Simulation summary

- Mn2BeC [R-3m]: r2SCAN meta-GGA conventional cell volume (hexagonal axes, Z = 3) 120.7 Å³
- CsCo2F7 [P2/c]: r2SCAN+U conventional cell volume 296.8 Å³, number of formula units Z 2
- Rb2AuF [R-3m]: GGA-PBEsol conventional cell volume (hexagonal axes, Z = 3) 352.4 Å³, volume per atom 29.37 Å³
- FePtAl2 [P4/mmm]: DFT-LDA conventional cell volume 49.86 Å³, number of atoms in the cell 4, volume per atom 12.46 Å³
- Mg4Ti4FeRu3Ni4 [P-43m]: GGA-PBEsol conventional cell volume 215.5 Å³, number of atoms in the cell 16
- Mg2Ag6Ga [P42/mnm]: DFT-LDA conventional cell volume 289.6 Å³, number of atoms in the cell 18
- tetragonal lead(II) titanate [P4mm]: HSE06 hybrid DFT conventional cell volume (5 atoms) 67.95 Å³
- AgCuAl2 [P3m1]: GGA-PBEsol conventional cell volume 59.86 Å³, number of formula units Z 1
- InAl2Sb3 [Imm2]: DFT-LDA conventional cell volume 360.1 Å³, number of atoms in the cell 12, volume per atom 30.01 Å³
- Sc4CTeS [Imma]: r2SCAN meta-GGA conventional cell volume 626.8 Å³, number of formula units Z 4, volume per atom 22.38 Å³
- SnGe2Si7C2 [Cm]: GFN1-xTB (tight binding) conventional cell volume 445.5 Å³, number of formula units Z 2
- CaYAl8 [Cmmm]: PET-OMAD-S (machine-learned potential) conventional cell volume 401.3 Å³, number of formula units Z 2
- Pt2Cu3 [I4/mmm]: PET-MAD-S 1.6 (machine-learned potential) conventional cell volume (Z = 2) 131.3 Å³, volume per atom 13.13 Å³
- cubic Laves phase YCo2 [Fd-3m]: CHGNet 0.3.0 (machine-learned potential) conventional cell volume (24 atoms) 367.2 Å³
- Tl2NiCl2F2 [C2/m]: r2SCAN+U+rVV10 conventional cell volume (Z = 2) 292.0 Å³, volume per atom 20.86 Å³
- AgBC4P2N2 [Cmm2]: HSE06 hybrid DFT conventional cell volume 459.0 Å³, number of atoms in the cell 20, volume per atom 22.95 Å³